{"formula": "Sn4S7Te", "sg": "Pm", "xc": "HSE06+D3(BJ)", "volume of the conventional unit cell [Å³]": 274.8, "number of formula units Z": 1, "volume per atom [Å³]": 22.90}
{"formula": "Rb4NaAgLi2Te4", "sg": "I-42m", "xc": "DFT-r2SCAN", "unit cell volume [Å³]": 817.0, "number of atoms in the cell": 24, "volume per atom [Å³]": 34.04}
{"formula": "LaYGa2", "sg": "Amm2", "xc": "DFT (LDA)", "volume of the unit cell [Å³]": 194.8, "number of atoms in the cell": 8}
{"formula": "K2TiSi3O9", "sg": "P63/m", "xc": "r2SCAN+rVV10", "volume of the conventional unit cell (Z = 2) [Å³]": 390.6}
{"formula": "SrPdBr6", "sg": "R-3", "xc": "DFT-HSE06", "unit cell volume (hexagonal axes, 24 atoms) [Å³]": 749.0}
{"formula": "PdPbF6", "sg": "No. 148", "xc": "PET-MAD-S 1.6+D3(BJ) (machine-learned potential)", "cell volume V (hexagonal axes) [Å³]": 359.4, "number of atoms in the cell": 24, "volume per atom [Å³]": 14.97}
{"formula": "Sb", "sg": "No. 191", "xc": "RPBE+D3", "unit cell volume (1 atom) [Å³]": 28.58}
{"formula": "Pb6Sn2Se3Te5", "sg": "Amm2", "xc": "GFN1-xTB (tight binding)", "volume of the conventional unit cell [Å³]": 873.9, "number of atoms in the cell": 32}
{"formula": "Be3Zn2Te5", "sg": "No. 160", "xc": "DFT-r2SCAN", "volume of the unit cell (hexagonal axes) [Å³]": 750.6, "number of atoms in the cell": 30}
{"formula": "YInGe2O7", "sg": "No. 5", "xc": "DFT-r2SCAN", "conventional cell volume (22 atoms) [Å³]": 295.1}
{"formula": "K2SrCo2F8", "sg": "No. 166", "xc": "PBE+U", "cell volume V (hexagonal axes) [Å³]": 683.3, "number of formula units Z": 3}
{"formula": "TaTiSi2", "sg": "No. 65", "xc": "DFT-r2SCAN", "cell volume V (Z = 2) [Å³]": 121.1}